Al4PAs3 (space group Fmm2) by GFN1-xTB (tight binding) → unit cell volume 689.3 Å³, number of formula units Z 4
ThCr2Si2-type BaPd2As2 (space group I4/mmm) by vdW-DF-cx → unit cell volume 206.6 Å³, number of formula units Z 2
orthorhombic ReTiB (space group Fmmm, no. 69) by MACE-MPA-0 (machine-learned potential) → cell volume (Z = 8) 285.2 Å³
monoclinic Pr2Br5 (space group P21/m, no. 11) by r²SCAN+rVV10 → volume of the conventional unit cell (Z = 2) 435.8 Å³, volume per atom 31.13 Å³
monoclinic Zr3Sc2MgN6 (space group C2/m, no. 12) by r2SCAN → unit-cell volume 278.6 Å³, number of formula units Z 2
trigonal MgBa2H6 (space group P-3m1, no. 164) by r²SCAN+rVV10 → unit cell volume (9 atoms) 125.0 Å³, volume per atom 13.89 Å³
Ni2Pd3Au2O8 (space group P-1) by r²SCAN+U → unit cell volume 207.3 Å³, number of formula units Z 1
rhombohedral Cd7S6Se (space group R3m, no. 160) by PET-OMAD-S+D3(BJ) (machine-learned potential) → conventional cell volume (hexagonal axes, 42 atoms) 1028 Å³
cubic AlCu (space group Pm-3m, no. 221) by PBEsol → unit cell volume 25.71 Å³, number of atoms in the cell 2, volume per atom 12.85 Å³
tetragonal MnH2 (space group I4/mmm, no. 139) by r2SCAN (remark: not the ground state) → unit-cell volume (Z = 2) 42.32 Å³, volume per atom 7.054 Å³
Mg2AuIn (space group P4/mmm) by r2SCAN → conventional cell volume (Z = 1) 80.52 Å³, volume per atom 20.13 Å³
tetragonal Al3CuRh2 (space group P4/mmm, no. 123) by r2SCAN → unit cell volume 78.75 Å³, number of formula units Z 1
orthorhombic MnScB2 (space group Pnma, no. 62) by r2SCAN → unit cell volume 171.4 Å³, number of atoms in the cell 16
trigonal ZrAgNaCl6 (space group P-31c, no. 163) by r²SCAN+rVV10 → unit cell volume 454.1 Å³, number of formula units Z 2, volume per atom 25.23 Å³
Ta2Pt (space group I4/mcm) by PET-OMat-S (machine-learned potential) → cell volume V 212.8 Å³, number of formula units Z 4, volume per atom 17.74 Å³
cubic ZnO (space group F-43m, no. 216) by PET-MAD-S 1.6+D3(BJ) (machine-learned potential) → volume of the unit cell 93.39 Å³, number of atoms in the cell 8
RbIn2ClBr2 (space group I4/mmm) by r2SCAN → unit cell volume 436.3 Å³, number of atoms in the cell 12
monoclinic VTiBr4 (space group P2/m, no. 10) by r²SCAN+U+rVV10 → volume of the conventional unit cell 158.3 Å³, number of formula units Z 1, volume per atom 26.38 Å³
rhombohedral CdBaSeTe (space group R3m, no. 160) by r2SCAN → unit-cell volume (hexagonal axes, 12 atoms) 388.9 Å³
orthorhombic TaTi2FeO8 (space group Cmmm, no. 65) by r²SCAN+U → cell volume 259.2 Å³, number of formula units Z 2
MgAgBi (space group P4/nmm) by PBEsol → unit cell volume 138.6 Å³, number of atoms in the cell 6
zinc-blende CdSe (space group F-43m) by PBE → unit cell volume 235.2 Å³, number of atoms in the cell 8
rhombohedral Sn2Ni3S2 (space group R-3m, no. 166) by PBE → cell volume V (hexagonal axes, Z = 3) 353.9 Å³
In2NP (space group Pmn21) by PBE → volume of the unit cell (Z = 2) 165.3 Å³, volume per atom 20.66 Å³